Simulation summary

Sc₃MgNi [P2₁/m]; r2SCAN; volume of the unit cell (Z = 2) 217.0 Å³; volume per atom 21.70 Å³
calcium difluoride (CaF₂) [Fm-3m]; PET-OMat-S (machine-learned potential); volume of the unit cell 167.9 Å³; number of formula units Z 4
CsAuPbTe₂ [Cmme]; vdW-DF3-opt2; volume of the conventional unit cell 773.5 Å³; number of formula units Z 4
cobalt monoaluminide (CoAl) [R-3m]; CHGNet 0.3.0 (machine-learned potential); cell volume V (hexagonal axes, Z = 3) 74.40 Å³
Ir₂Pt₂Ni [C2/m]; PBEsol; unit-cell volume 276.2 Å³; number of atoms in the cell 20
tetragonal lithium yttrium fluoride; r2SCAN; conventional cell volume 285.4 Å³; number of formula units Z 4
Bi7TiV8O32 [P1]; r2SCAN; cell volume (48 atoms) 632.6 Å³
magnesium dihydride (MgH₂) [Pnma]; PBE; unit cell volume (Z = 4) 99.96 Å³; volume per atom 8.330 Å³
IrAg2Co3 [P2/m]; SevenNet-l3i5 (machine-learned potential); cell volume 83.42 Å³; number of atoms in the cell 6
RuCuCo₂Al₄ [I4/mmm]; PBEsol; conventional cell volume 194.3 Å³; number of atoms in the cell 16
ScIn₂Al₂N₅ [R3m]; PBEsol; cell volume V (hexagonal axes) 395.5 Å³; number of atoms in the cell 30
L10 iron platinum; r2SCAN; unit cell volume (Z = 1) 27.80 Å³
Na₄Pt₃ [P4/mmm]; r2SCAN; volume of the conventional unit cell 139.4 Å³; number of formula units Z 1; volume per atom 19.92 Å³
Ca4TeO3 [Pm-3m]; PET-MAD-S 1.6 (machine-learned potential); unit cell volume (Z = 1) 156.3 Å³; volume per atom 19.54 Å³
NaGeB₃ [R-3m]; r2SCAN; volume of the conventional unit cell (hexagonal axes) 370.2 Å³; number of atoms in the cell 30; volume per atom 12.34 Å³
wurtzite beryllia [P6₃mc]; SevenNet-0 (machine-learned potential); volume of the unit cell (4 atoms) 28.03 Å³; volume per atom 7.007 Å³
RuRh₄Ni₅ [P3m1]; r2SCAN; unit cell volume (10 atoms) 124.0 Å³
FeTeSe [P2₁3]; r2SCAN+rVV10; cell volume (Z = 4) 216.5 Å³
ordered Sc₀.₅Al₀.₅N [R-3m]; LDA; unit cell volume (hexagonal axes) 228.3 Å³; number of atoms in the cell 24; volume per atom 9.511 Å³
Lu₅Ge₃ [P6₃/mcm]; SCAN; cell volume V (Z = 2) 356.8 Å³
V5ReRu4 [P4/mmm]; r2SCAN+rVV10; cell volume (10 atoms) 133.2 Å³
Ta₅Zn₁₈ [P4/mmm]; r2SCAN; unit cell volume (Z = 1) 340.9 Å³
ScGe₂SbTe₅ [P3m1]; rev-vdW-DF2; unit cell volume 262.5 Å³; number of atoms in the cell 9
ZrRuSi [P-62m]; PBEsol; unit cell volume 140.2 Å³; number of formula units Z 3